DFT results

Calculations on La4P2O3 (P-6m2) with MACE-MPA-0 (machine-learned potential) yield a conventional cell volume (9 atoms) of 196.0 Å³.

With r²SCAN, we obtain for Mg3In2S6 (R3) a unit cell volume (hexagonal axes, 33 atoms) of 818.4 Å³ and a volume per atom of 24.80 Å³.

With r2SCAN+U, we obtain for Cr2V2O7 (P-1) a unit cell volume of 218.9 Å³ and a number of atoms in the cell of 22.

With HSE, we obtain for TaTi2Nb12 (I4/m) a unit-cell volume of 532.0 Å³ and a number of atoms in the cell of 30.

Calculations on Ba2AuCuP2 (P-6m2) with r2SCAN-L yield a unit cell volume of 148.6 Å³ and a number of formula units Z of 1.

Calculations on Li3BIn (Pm-3m) with GGA-PBE yield a cell volume V of 81.24 Å³ and a number of formula units Z of 1.

With GGA-PBEsol, we obtain for LuAgV4O12 (P-1) a cell volume V of 263.4 Å³ and a number of atoms in the cell of 18.

Calculations on HfV2C2 (C2) with GGA-PBEsol yield a unit cell volume of 237.1 Å³, a number of atoms in the cell of 20 and a volume per atom of 11.85 Å³.

Calculations on Ni(SCN)2 (C2/m) with r2SCAN+rVV10 yield a volume of the conventional unit cell of 218.7 Å³ and a number of atoms in the cell of 14.

With GGA-PBEsol, we obtain for ZnGeAs2 (R3m) a unit cell volume (hexagonal axes, Z = 3) of 271.3 Å³ and a volume per atom of 22.61 Å³.

Calculations on rock-salt TaC (Fm-3m) with LDA yield a cell volume V (Z = 4) of 85.86 Å³ and a volume per atom of 10.73 Å³.

Calculations on CdZn4Se5 (R3m) with GGA-PBEsol yield a volume of the unit cell (hexagonal axes) of 705.0 Å³ and a number of formula units Z of 3.

Calculations on Cs2SnSiO4 (P-3m1) with GGA-PBEsol yield a volume of the unit cell of 130.7 Å³, a number of formula units Z of 1 and a volume per atom of 16.33 Å³.

With r²SCAN, we obtain for ReRhPt (Imm2) a unit cell volume (6 atoms) of 86.10 Å³.

With PW91, we obtain for CoWP (Pnma) a cell volume of 148.1 Å³, a number of formula units Z of 4 and a volume per atom of 12.34 Å³.

With r²SCAN, we obtain for Sn3GeO (Cmcm) a unit cell volume of 423.2 Å³, a number of formula units Z of 4 and a volume per atom of 21.16 Å³.

Calculations on Mn6PdPt3Ni4 (P1) with r²SCAN (remark: not the ground state) yield a unit cell volume (Z = 1) of 192.9 Å³.

Calculations on HfTiMn3Ge4 (Fmm2) with GGA-PBEsol yield a unit-cell volume (36 atoms) of 517.9 Å³ and a volume per atom of 14.39 Å³.

Calculations on CdHgTe2 (P-4m2) with GGA-PBE yield a unit cell volume of 146.4 Å³, a number of formula units Z of 1 and a volume per atom of 36.59 Å³.

Calculations on Ta3Nb4Co6 (R-3m) with MACE-MPA-0 (machine-learned potential) yield a volume of the unit cell (hexagonal axes, 39 atoms) of 561.7 Å³.

With r2SCAN+rVV10, we obtain for demicheleite-(Br) (BiSBr) a unit cell volume (Z = 4) of 328.2 Å³.

With MACE-MPA-0 (machine-learned potential), we obtain for wurtzite ZnTe (P63mc) a cell volume (Z = 2) of 119.7 Å³ and a volume per atom of 29.92 Å³.

Calculations on KMgAgTe2 (I-4m2) with HSE yield a cell volume of 314.1 Å³, a number of atoms in the cell of 10 and a volume per atom of 31.41 Å³.

Calculations on Si27O52 (C2) with r²SCAN yield a conventional cell volume (158 atoms) of 1999 Å³.